Within spin-polarised G₀W₀@HSE06 (with r2SCAN+U's spin-orbit coupling added), MgMn$_2$F$_6$ (magnesium manganese fluoride) (P4$_2$/mnm, no. 136) (start: HSE06) is found to have a QP band gap E$_g$ (G0W0/HSE06, with SOC) of 7.85 eV, an energy separation between spin-up and spin-down conduction band minima from one-shot GW on HSE06 with spin-orbit interaction of 0.00 eV and an E(lowest empty d) − E$_{CBM}$ (G₀W₀/HSE06 + SOC) of 2.35 eV.